{"formula": "ordered Y5Ge1.5Si1.5", "sg": "P-62m", "xc": "r2SCAN", "mean atomic volume [Å³/atom]": 25.0}
{"formula": "Pt2Al", "sg": "Pnma", "xc": "r2SCAN", "remark": "metallic, and in good metals electrons carry most of the heat", "ratio of bulk to shear moduli (K/G)": 3.48, "longitudinal speed of sound [km/s]": 4.43, "speed of sound (transverse waves) [km/s]": 2.02, "Debye-averaged speed of sound [km/s]": 2.28, "T_Debye [K]": 277, "theoretical minimum κL [W/mK]": 0.79}
{"formula": "MgIrSb", "sg": "F-43m", "xc": "r2SCAN", "lowest zone-center optical phonon frequency (negative if imaginary) [cm⁻¹]": 150.7}
{"formula": "Hg3TeSe2", "sg": "Cc", "xc": "HSE06 + spin-orbit coupling", "S (undoped, τ ∝ 1/DOS, 300 K) [μV/K]": -92, "S (undoped, τ ∝ 1/DOS, 600 K) [μV/K]": -72, "S (undoped, τ ∝ 1/DOS, 900 K) [μV/K]": -63}
{"formula": "Hg2CdSeS2", "sg": "Cmc21", "case": "gap: HSE06, wavelength: 2000, height: 310", "xc": "MPB, on r2SCAN+rVV10 with the gap of HSE06", "min. pitch of two adjacent waveguides operating at 2000 nm [nm]": 1762}
{"formula": "TaCu3", "sg": "P4/mmm", "xc": "HSE06", "computed E_gap [eV]": 0.00}
{"formula": "TiNi9Si2", "sg": "P4/mmm", "xc": "r2SCAN", "remark": "metallic, and in good metals electrons carry most of the heat", "ratio of bulk to shear moduli (K/G)": 2.14, "longitudinal speed of sound [km/s]": 6.78, "speed of sound (transverse waves) [km/s]": 3.63, "Debye-averaged speed of sound [km/s]": 4.06, "T_Debye [K]": 548, "theoretical minimum κL [W/mK]": 1.6}
{"formula": "InTaN", "sg": "I4/mmm", "xc": "r2SCAN", "density [g/cm^3]": 11.20, "ΔE vs. competing phases [meV atom⁻¹]": 227, "cohesive energy of the solid [eV/atom]": 5.73}
{"formula": "La2Al3Si", "sg": "Pmm2", "xc": "r2SCAN", "mean atomic volume [Å³/atom]": 24.4}
{"formula": "K4InNp3Se8", "sg": "R-3m", "xc": "r2SCAN+rVV10", "mean atomic volume [Å³/atom]": 29.7}
{"formula": "In2Al2BAs5", "sg": "R3m", "case": "Pb-for-In substitution (site 2 of 2), site fraction 1/8", "xc": "MACE-MPA-0 (machine-learned potential)", "substitutional energy [eV]": 0.97}
{"formula": "Sc4Ir5In", "sg": "P4/mmm", "xc": "r2SCAN", "avg. Bader charge (Sc) [e]": 1.64, "avg. Bader charge (Ir) [e]": -1.47, "avg. Bader charge (In) [e]": 0.81}